{"compound": "CrGaRh2", "space_group": "#123", "method": "r²SCAN", "net magnetic moment μ [μB per atom]": 0.00}
{"compound": "O30Ti19", "space_group": "#1", "method": "r2SCAN+U", "net magnetic moment μ [μB per atom]": 0.00}
{"compound": "As2La5Si2", "space_group": "#64", "method": "r2SCAN+rVV10", "net magnetic moment μ [μB per atom]": 0.13}
{"compound": "EuNaO8S2", "space_group": "#11", "method": "r²SCAN", "net magnetic moment μ [μB per atom]": 0.50}